Calculated properties

TiWMn (space group I4mm) by r2SCAN -> lattice constant a 2.997 Å, lattice constant c 9.387 Å, density 11.29 g/cm³, mean distance to the nearest neighbour 2.571 Å, mean distance from W to its 14 nearest neighbours 2.815 Å
MgCdO2 (space group R3m), Cl on O's site, site 3a at 0 0 0.37 by r2SCAN with HSE06 band edges (remark: further charges may be stable) -> transition level above valence band (+1/0) 2.12 eV, transition level below conduction band (+1/0) 0.06 eV
InMo3Se3 (space group P6_3/m), electrons in the conduction band by r2SCAN with spin–orbit coupling (remark: The undoped crystal's own electrons and holes change the coefficient by 10 μV/K or more up to 10²⁰ per cm³ at 300 K, up to 10²⁰ at 600 K and up to 10²¹ at 900 K, and the second set's often at heavier doping and lower temperature too. Those values, of which some even have their sign reversed, hang on the overlap, and on giving electrons and holes the same relaxation time. r2SCAN can close a real gap. HSE06 gives these bands no gap) -> Seebeck coefficient at 600 K (doping 1e+18 per cm³) 1 μV/K, Seebeck coefficient at 600 K (doping 1e+19 per cm³) 0 μV/K, Seebeck coefficient at 600 K (doping 1e+21 per cm³) -14 μV/K
Er3Cu3Sb4 (space group I-43d) by r2SCAN -> vibrational free energy (50 K) 22 meV/atom, vibrational free energy (100 K) 17 meV/atom, vibrational free energy (200 K) -7 meV/atom, vibrational free energy (298 K) -43 meV/atom, vibrational free energy (600 K) -198 meV/atom, vibrational free energy (1000 K) -463 meV/atom
BaSrZn2 (space group P4/mmm) by r2SCAN -> volume 31.6 Å³/atom
Y2Mo4O15 (space group P2_1/c), V_O defect, site 4e at 0.28 0.65 0.08 by HSE06 (remark: further charges may be stable) -> transition level above valence band (+2/+1) 3.41 eV, transition level below conduction band (+2/+1) 1.39 eV
Ta3Al3B (space group Fd-3m) by r2SCAN -> colour CIELAB (L*) 77, colour CIELAB (a*) 1, colour CIELAB (b*) 4, colour CIELAB (C*) 5
Sr7Sn(BO3)6 (space group R-3), electrons by r2SCAN with spin–orbit coupling -> Seebeck coefficient at 600 K (doping 1e+18 per cm³) -528 μV/K, Seebeck coefficient at 600 K (doping 1e+19 per cm³) -331 μV/K, Seebeck coefficient at 600 K (doping 1e+20 per cm³) -150 μV/K, Seebeck coefficient at 600 K (doping 1e+21 per cm³) -29 μV/K
PdPt3Si4 (space group Pm) by r2SCAN (remark: metallic, and in good metals electrons carry most of the heat) -> bulk over shear modulus 2.41, longitudinal sound speed 5.02 km/s, transverse sound speed 2.59 km/s, mean sound speed 2.90 km/s, Debye temperature 351 K, minimum lattice thermal conductivity 0.93 W/(m K)
Er2CuO4 (space group I4/mmm) by PBEsol -> magnetic moment 0.87 μB/atom
Sr3HgSb2O9 (space group P-3m1) by LDA -> density of states within about 0.4 eV of the Fermi level 0.275 states/eV per atom
NaV2SbO8 (space group C2/m) by r2SCAN -> energy above hull 0.0 meV/atom, cohesive energy 5.19 eV/atom, density 3.70 g/cm³, formation energy with spin-orbit coupling -2.215 eV/atom